- (100)-oriented BiSb₃Te₆ surface in Cm, terminated by 2 Te, with Sb beneath, from the bulk band edges: r²SCAN+rVV10 conduction band minimum below the vacuum level 4.42 eV
- AlGeO3 in P-31m, (11-20) surface, 4.8 Å film: r2SCAN conduction band minimum below the vacuum level 5.13 eV
- (100)-oriented As₂Ga₅P₂Sb surface in C2, 8.9 Å thick layer: LDA conduction band minimum below the vacuum level 4.14 eV
- (102)-oriented defect chalcopyrite CdGa₂Se₄ surface, CdGa₂Se₃-terminated, with Se beneath, from the bulk band edges: r²SCAN+rVV10 conduction band minimum below the vacuum level 4.43 eV
- TbCuS2 in P21/c, (102) surface, ending in Cu over Tb, from the bulk band edges: HSE06 (remark: 4f levels left out) conduction band minimum below the vacuum level 3.08 eV
- (010)-oriented BaRh₂Si₉ surface in C2/c, terminated by half a layer of Si, with Ba beneath, from the bulk band edges: r2SCAN conduction band minimum below the vacuum level 4.35 eV
- PtSSe, two-dimensional structure: TASK conduction band minimum below the vacuum level 4.20 eV
- (102)-oriented AgCu₃In₄Te₈ surface in P1, Te-terminated, with Cu₂In₂Te₂ beneath, from the bulk band edges: r²SCAN+rVV10 conduction band minimum below the vacuum level 4.42 eV
- (010)-oriented Cs₂S₄SrZn₂ surface in C2/m, 8.1 Å thick layer: HSE06 conduction band minimum below the vacuum level 2.17 eV
- (001)-oriented Ba₃Ga₃N₅ surface in C2/c, terminated by half a layer of Ba, with N beneath, from the bulk band edges: r2SCAN (remark: The ionisation energy lies outside the usual range, so it may be wrong) conduction band minimum below the vacuum level -0.32 eV
- (100)-oriented half-Heusler RhSbTi surface, terminated by half a layer of Rh, with TiSb beneath, from the bulk band edges: HSE06 conduction band minimum below the vacuum level 3.04 eV
- (010)-oriented Na₂PtS₂ surface in Immm, 6.6 Å thick layer: HISS+SOC conduction band minimum below the vacuum level 2.74 eV